Calculated properties

monoclinic Pt3Ag2O8 (space group C2/m) by r2SCAN → states at the Fermi level 0.22 per eV per atom
orthorhombic BaB4S7 (space group Pmn21) by r²SCAN shifted to the HSE06 gap → onset of direct absorption at 1 per μm 4.12 eV, theoretical onset above band gap 0.34 eV, onset of direct absorption at 10 per μm 4.33 eV, direct absorption at 589 nm 0.00 per μm, efficiency of an ideal solar cell 0.5 μm thick by direct absorption 0.0 %
Ge4As2Te7 (space group R-3m) by HSE06 → theoretical least direct gap 0.43 eV, theoretical band gap with spin-orbit coupling 0.18 eV, theoretical least direct gap with spin-orbit coupling 0.18 eV
cubic Zn2AuTi (space group F-43m) by r2SCAN → interband ε2 (0.5 eV) 9.1, interband ε2 (0.75 eV) 14, interband ε2 (1 eV) 28, interband ε2 (1.25 eV) 30, interband ε2 (1.5 eV) 23, interband ε2 (2 eV) 15
orthorhombic AgScBaS2Te (space group Cmcm) by SevenNet-0 (machine-learned potential) → volume 26.3 Å³/atom
orthorhombic ZnSeO3 (space group Pnma), nitrogen on the oxygen site, 8d site (0.19, 0.08, 0.37), growth conditions most favorable to the defect by r²SCAN with HSE06 band edges → formation energy with Fermi level in mid gap 3.04 eV
rhombohedral VBSe3 (space group R-3) by r²SCAN+rVV10 → mean Bader charge (V) 1.42 e, mean Bader charge (B) 0.70 e, mean Bader charge (Se) -0.71 e
CsTl2MnCl5 (space group I4/mcm) by r²SCAN+U+rVV10 → electron density of states mass 0.84 m_e, effective density of conduction states at 300 K 1.9e+19 per cm³, distance to the next conduction band of its spin 0.25 eV, hole mass 1.4 m_e, hole density of states mass 4.7 m_e, effective density of valence states at 300 K 2.6e+20 per cm³